crystal  space group  case  method  remark  result
Sr2GaGeP  P21/m  electrons  r2SCAN + SOC  The undoped crystal's own electrons and holes change the coefficient by 10 μV/K or more up to 10¹⁹ per cm³ at 300 K, up to 10²⁰ at 600 K and up to 10²⁰ at 900 K, and the second set's often at heavier doping and lower temperature too. Those values, of which some even have their sign reversed, hang on the gap, and on giving electrons and holes the same relaxation time. r2SCAN usually makes a gap too narrow. HSE06 gives these bands a gap of 0.39 eV  Seebeck coefficient at 900 K (doping 1e+18 per cm³) 42 μV/K; Seebeck coefficient at 900 K (doping 1e+19 per cm³) 24 μV/K; Seebeck coefficient at 900 K (doping 1e+20 per cm³) -132 μV/K; Seebeck coefficient at 900 K (doping 1e+21 per cm³) -107 μV/K
β-dilithium sulfate  P2_1/c  negative charge carriers (e⁻)  r2SCAN + SOC  -  Seebeck coefficient at 900 K (doping 1e+18 per cm³) -578 μV/K; Seebeck coefficient at 900 K (doping 1e+19 per cm³) -381 μV/K; Seebeck coefficient at 900 K (doping 1e+20 per cm³) -193 μV/K